PBEsol+DMFT predicts that trigonal Li2SSe3V2 (P3m1, #156) has a largest screened d-shell local moment in the paramagnetic phase of 0.147 μ_B and an instantaneous d-shell moment (maximum over sites) of 1.891 μ_B.

HSE06 predicts that a (001)-oriented monoclinic Cd2P3SbSn2 surface (C2, #5) (top layer half a layer of Sb, then Cd, from the bulk band edges) has an E_vac − E_CBM of 3.9 eV.

r²SCAN+rVV10 gives defect stannite In2Se4Zn (I-42m, #121) a DOS effective mass md* of the conduction band of 0.15 m_e, an effective conduction band density of states (300 K) of 1.4e+18 cm⁻³, a gap to the next-higher conduction band of 1.78 eV, an effective hole mass of 0.67 m_e, a mh* (DOS) of 1.4 m_e and a Nv at room temperature of 4.3e+19 cm⁻³.

r²SCAN+U gives rhombohedral Na6NpO6 (R-3, #148) a Np 6d electron count per atom (filled states) of 1.8, a neptunium 6d band centre (filled states only, valence band top at zero) of -2.66 eV, a Np 5f electron count per atom (filled states) of 3.6, a neptunium 5f band centre (filled states only, valence band top at zero) of -0.97 eV, an O 2p electron count per atom (filled states) of 4.9 and an oxygen 2p band centre (filled states only, valence band top at zero) of -1.43 eV.

r2SCAN gives orthorhombic GeRh3Zn2 (Cmmm, #65) a CIE L* of 76, a CIELAB red-green coordinate a* of -1, a color parameter b* of 0.00 and a chroma (C*ab) of 1.

SevenNet-0 (machine-learned potential) gives tetragonal AlCo2Ge (P4/mmm, #123) an incompressibility of 190 GPa.

r²SCAN+rVV10 gives F-43m GaP(110) on Fd-3m Si(110) a W_sep of 2.81 J/m², a shortest interatomic distance across the interface of 2.27 Å and an interface dipole (ID) of -0.156 eV.

HSE06 gives an Yb substitutional on Cd (Yb_Cd) in tetragonal AgCd2GaS4 (I-42m, #121) a (+/0) defect level above the top of the valence band of 1.08 eV and a (+/0) defect level below the bottom of the conduction band of 1.02 eV.

r2SCAN predicts that monoclinic BaO3PdSr (C2/m, #12) has a Bader volume averaged over Ba sites of 23.0 Å³, a Bader volume averaged over Sr sites of 16.5 Å³, a Bader volume averaged over Pd sites of 16.7 Å³ and a Bader volume averaged over O sites of 13.8 Å³.

r2SCAN gives AgBS2 (I-42d) a modulus of elasticity in shear of 26.5 GPa, an elastic modulus of 73.0 GPa, a lateral contraction ratio ν of 0.38, a crystal density of 4.70 g/cm³, a B of 97.1 GPa and a universal elastic anisotropy index of 0.64.

r2SCAN gives rhombohedral Fe7Ga2La3 (R-3m, #166) an incompressibility of 83 GPa.

PET-OMat-S (machine-learned potential) predicts that tetragonal As2NSr4 (I4/mmm, #139) has a stiffness matrix element C44 of 22.57 GPa, a Hill-averaged Poisson ratio of 0.282, an isotropic aggregate VP of 4.114 km s⁻¹, a polycrystalline shear wave velocity of 2.265 km s⁻¹ and a Debye characteristic temperature from elastic data of 245.3 K.

r²SCAN+rVV10 predicts that a small hole polaron in trigonal Cd2SSe (P3m1, #156) (remark: no self-trapped carrier was found) has an energy gain of the trapped state over the delocalized state of 0.00 eV.

r2SCAN predicts that monoclinic C2O6SrTl (C2/c, #15) has an average volume per atom of 14 Å³/atom.

HSE06 predicts that hexagonal SeV (P63/mmc, #194) (remark: not the ground state; doubtful) has a theoretical bandgap energy of 1.3 eV.

r2SCAN gives tetragonal Mo5TaW2 (I4/mmm, #139) a N(EF) of 0.48 per eV per atom.

r²SCAN+rVV10 predicts that MgPd2Te6 (R-3) has a ΔEf of -0.4 eV per atom.

r2SCAN predicts that tetragonal GeIr2Ti (I4/mmm, #139) has a modulus of elasticity in shear of 60.9 GPa, an elastic modulus of 169 GPa, a lateral contraction ratio ν of 0.39, a crystal density of 14.6 g/cm³, a B of 255 GPa and a universal elastic anisotropy index of 9.6.

dielectric-dependent PBE0 predicts that a film of a-Ge0.7Ga0.3O1.85 on 4H-SiC (remark: a learned potential made the glass) has a theoretical band gap of the dielectric of 6.133 eV.

HSE06 predicts that triclinic C6H12N2O8S2 (P-1, #2) has a theoretical bandgap energy of 5.5 eV.

r²SCAN with HSE06 band edges predicts that Sr on Ag's site in AgZn2GaO4 (I-42m) (in equilibrium with the phases into which the crystal would decompose) (remark: further charges may be stable) has an energy of formation for net charge +1 with the electron chemical potential at the VBM of -0.63 eV and an energy of formation for net charge 0 with the electron chemical potential at the VBM of 0.99 eV.

r²SCAN+rVV10 predicts that orthorhombic Pd2B(110) on top of cubic spinel ZnAl2S4(111) has a shortest interatomic distance across the interface of 2.37 Å and an interface dipole (ID) of -0.240 eV.

r²SCAN+U gives rhombohedral CeI6Li2Rb (R3, #146) an E above hull of 50 meV/atom and a crystal density of 4.13 g/cm³.

HSE06 gives MgCo3P8O24 (C2) a theoretical minimum direct band gap of 4.95 eV.